Calculated properties

Compound & Symmetry & Method & Remark & Heat of formation [eV per atom] \\
\hline
CsTlZn$_2$Sb$_2$ & P-3m1 & LDA & doubtful: it includes the strain energy of another functional's geometry & -0.15 \\